Calculated properties

VSi5C6 (P3m1) / r2SCAN+D3(BJ)-ATM (remark: another spin order may be lower) / total moment μ_tot: 0.98 μB per formula unit